hexagonal LiO [P6₃/mmc] (-0.5% uniaxial strain along [11-20]) was studied in PBEsol, where its lowest zone-center optical phonon frequency (negative if imaginary) equals 133.3 1/cm, its average lattice thermal conductivity at 300 K equals 6.208 W/(m·K), its κ_L (⊥ c, 300 K) equals 6.821 W/(m·K) and its average κ_L at 300 K (isotopically pure) equals 6.267 W/(m·K).